Computed values

1. Sc3Au2Ga4 (C2/m): SevenNet-0 (machine-learned potential) unit cell volume (18 atoms) 331.1 Å³
2. ZnCdO2 (P4/mmm): rSCAN unit cell volume 46.60 Å³, number of formula units Z 1
3. M-fergusonite NbLuO4: HSE unit cell volume (Z = 4) 285.2 Å³
4. Sn3S5Se (R3): rev-vdW-DF2 unit cell volume (hexagonal axes, 27 atoms) 636.4 Å³
5. RuAsTe (P2_1): GGA-PBEsol unit cell volume 233.7 Å³, number of formula units Z 4, volume per atom 19.48 Å³
6. Cs6Si43H6 (R32): r²SCAN unit cell volume (hexagonal axes) 3434 Å³, number of formula units Z 3
7. Al2AgLiS4 (Pc): r2SCAN+rVV10 unit cell volume 325.1 Å³, number of atoms in the cell 16, volume per atom 20.32 Å³
8. SnNb2GaSb2 (P-4m2): r²SCAN unit cell volume (Z = 1) 122.5 Å³
9. BeCuAs (P6_3/mmc): revPBE unit cell volume 88.72 Å³, number of atoms in the cell 6
10. Sc3BiO4Se2 (Amm2): SevenNet-0 (machine-learned potential) unit cell volume 321.3 Å³, number of formula units Z 2
11. K5NpS6 (C2/m): r2SCAN+rVV10 unit cell volume (Z = 2) 681.1 Å³
12. Zr2GeSi2 (C2/c): r²SCAN unit cell volume 346.9 Å³, number of atoms in the cell 20, volume per atom 17.35 Å³
13. Mn6Co4Ga2Al3 (I4/mmm): r²SCAN unit cell volume 377.4 Å³, number of atoms in the cell 30
14. Zr2AlN (P63/mmc): r²SCAN unit cell volume 131.3 Å³, number of formula units Z 2, volume per atom 16.41 Å³
15. S (C2/c): HSE06+D3 unit cell volume (40 atoms) 1123 Å³
16. rhombohedral Bi (R-3m): r²SCAN unit cell volume (hexagonal axes, 6 atoms) 220.2 Å³
17. Al4NbLu (F-43m): GGA-PBEsol unit cell volume 409.4 Å³, number of atoms in the cell 24
18. alpha-Sn: DFT-LDA unit cell volume (8 atoms) 263.7 Å³
19. PdBa4 (Fdd2): GGA-PBEsol unit cell volume (40 atoms) 1993 Å³
20. Ga3NP2 (P3m1): r²SCAN unit cell volume (6 atoms) 103.3 Å³, volume per atom 17.21 Å³
21. Ni12Ca2As7 (P-6): r²SCAN unit cell volume 286.2 Å³, number of atoms in the cell 21
22. rocksalt LiF: PBE+D3(BJ) unit cell volume 63.68 Å³, number of atoms in the cell 8
23. ScB4N5 (I-4): MS-PBEl unit cell volume 145.4 Å³, number of atoms in the cell 20, volume per atom 7.268 Å³
24. VTa2HfC3 (R3m): SevenNet-0 (machine-learned potential) unit cell volume (hexagonal axes) 262.8 Å³, number of formula units Z 3, volume per atom 12.51 Å³
25. Bi2V3 (R-3m): DFT-LDA unit cell volume (hexagonal axes, Z = 6) 547.4 Å³
26. NiAsP (Cc): GGA-PBE unit cell volume 198.2 Å³, number of atoms in the cell 12
27. NiPr2 (C2/m): r²SCAN unit cell volume (12 atoms) 327.1 Å³
28. MnBa2SbO6 (R-3m): PBE+U unit cell volume (hexagonal axes) 903.6 Å³, number of atoms in the cell 60
29. Zn2Mg2S3Se (P3m1): PET-OMat-S (machine-learned potential) unit cell volume 180.3 Å³, number of formula units Z 1
30. Ni2KS2 (I4/mmm): GGA-PBEsol unit cell volume 172.0 Å³, number of formula units Z 2
31. CoAgS2 (R-3m): HSE unit cell volume (hexagonal axes, Z = 3) 206.6 Å³
32. Pb3BeS3Se (R3m): GGA-PBEsol unit cell volume (hexagonal axes) 658.9 Å³, number of atoms in the cell 24, volume per atom 27.45 Å³